Computed values

- BaLa2ZnO5 [#140]: Boltzmann equation in r²SCAN relative coherence contribution to the lattice thermal conductivity at 300 K (BTE, r2SCAN) 18.81 %, r2SCAN anisotropy ratio (max/min) of the lattice thermal conductivity κ_L at 300 K 1.17, smallest principal value of the lattice thermal conductivity tensor at 300 K calculated with the r²SCAN functional 2.39 W m⁻¹ K⁻¹, mean relative phonon linewidth at 300 K (r2SCAN) 3.6 %, average lattice thermal conductivity at 300 K from the Boltzmann transport equation with r2SCAN 2.52 W m⁻¹ K⁻¹
- SrGa2Si2O8 [P21/c], Si vacancy, site 4e at 0.45 0.7 0.06: hybrid DFT (HSE06) (remark: further charges may be stable) E_CBM - E(+2/+1) 5.26 eV, E(+1/0) - E_VBM 1.85 eV, E_CBM - E(+1/0) 4.12 eV, E(0/-2) - E_VBM 3.21 eV, E_CBM - E(0/-2) 2.75 eV